Q: What does r²SCAN give for the 99Ru Mössbauer spectrum of Ti2VRu3 (P4/mmm)?
A: The average isomer shift relative to Ru metal is 0.04 mm/s.